{"formula": "PrNdCl3", "sg": "C2/m", "xc": "DFT-HSE06", "remark": "4f levels left out", "calculated least direct gap [eV]": 1.09}
{"formula": "C32H32N2O4S4", "sg": "P-1, triclinic", "xc": "DFT-HSE06", "calculated least direct gap [eV]": 1.85, "calculated band gap with spin-orbit coupling [eV]": 1.82}